We ran PBEsol on CuAu-ordered GaAlN2 [P-4m2] and found that its lowest q = 0 optical phonon frequency ν_opt (minus sign if imaginary) is 251.5 1/cm, its directionally averaged lattice thermal conductivity κL at 300 K is 132.2 W/m·K, its 300 K lattice thermal conductivity (LTC) transverse to the c axis is 144.9 W/m·K, its κph ∥ c at 300 K is 106.8 W/m·K and its Tr(κL)/3 at 300 K with zero isotopic mass variance is 140.9 W/m·K.
We ran LDA on the Sc-Pd-Ga compound ScPd2Ga [Fm-3m, #225] and found that its lowest q = 0 optical phonon frequency ν_opt (minus sign if imaginary) is 100.9 1/cm.
We ran PBEsol on Ge1 Hf1 Ru2 [P4/mmm, #123] and found that its lowest q = 0 optical phonon frequency ν_opt (minus sign if imaginary) is 126.5 1/cm, its basal-plane resistivity due to electron-phonon scattering at 300 K is 19.62 μΩ-cm, its phonon-limited resistivity along the c axis at 300 K is 88.38 μΩ-cm, its λe-ph is 0.348 and its electronic MFP λe (T = 300 K) is 15.65 nm.
We ran PBE on the Pd-Au-Sn compound PdAuSn [I4/mmm, #139] and found that its lowest q = 0 optical phonon frequency ν_opt (minus sign if imaginary) is 49.46 1/cm.